With r2SCAN+U+rVV10, we obtain for Lu3CuO6 (space group P-1, No. 2) a shear modulus G of 76 GPa and a Young modulus of 199 GPa.

With r2SCAN, we obtain for Zr4C3N (space group R-3m, No. 166) an elastic modulus c11 of 479 GPa, an elastic modulus c12 of 118 GPa, an elastic modulus c13 of 118 GPa, an elastic modulus c33 of 469 GPa, an elastic modulus c44 of 183 GPa and an elastic modulus c14 of -1.7 GPa.

Calculations on SrPdAuSi2 (space group F222, No. 22) with r2SCAN+SOC yield a D(E) averaged from about 0.4 eV below to about 0.4 eV above E_F of 0.416 states/eV per atom.

Calculations on Ag at the Au position (site 1 of 3) in Ca3Au4 (space group R-3, No. 148) (1/16 substitution) with r2SCAN yield a D(E) averaged from about 0.4 eV below to about 0.4 eV above E_F of 0.418 states/eV per atom.